DFT results

With r²SCAN+rVV10, we obtain for AcAs (Fm3̄m, No. 225) a bulk modulus B0 of 66 GPa.
Calculations on Co₂P (Fm3̄m, No. 225) with LDA yield a bulk modulus B0 of 261 GPa.
With r²SCAN, we obtain for Ba₂AgF₈ (Immm, No. 71) a bulk modulus B0 of 48 GPa.
Calculations on Tb₂Cu(SO₄)₂(TeO₃)₂ (P1̄, No. 2) with r²SCAN yield a bulk modulus B0 of 59 GPa.
Calculations on C₉H₅N₃S (P1̄, No. 2) with r²SCAN+rVV10 yield a bulk modulus B0 of 13 GPa.
Calculations on MgAgAs-type ErPdSb with revPBE yield a bulk modulus B0 of 85 GPa.
Calculations on CrWF6 (R-3) with r²SCAN+U yield a bulk modulus B0 of 32 GPa.
Calculations on C₄H₁₀Cl₃N₂O₂U (P1̄, No. 2) with r²SCAN+rVV10 yield a bulk modulus B0 of 16 GPa.
Calculations on Zr2CSb (P63/mmc) with PBEsol yield a bulk modulus B0 of 144 GPa.
Calculations on Ba2SmZrO6 (C2/m) with MACE-MPA-0 (machine-learned potential) yield a bulk modulus B0 of 101 GPa.
With r²SCAN+U, we obtain for YMo₁₆O₄₄ (P1, No. 1) a bulk modulus B0 of 35 GPa.
With r²SCAN, we obtain for Mg₂Rh₃Sb (P3̄m1, No. 164) a bulk modulus B0 of 155 GPa.
With MACE-MPA-0 (machine-learned potential), we obtain for NiCu₆Al (P4/mmm, No. 123) a bulk modulus B0 of 135 GPa.
Calculations on LaNiSb (P6₃/mmc, No. 194) with r²SCAN yield a bulk modulus B0 of 88 GPa.
With r²SCAN, we obtain for Sc2MoC3 (P-3m1) a bulk modulus B0 of 217 GPa.
Calculations on Sc₂AgIn (Fm3̄m, No. 225) with r²SCAN yield a bulk modulus B0 of 82 GPa.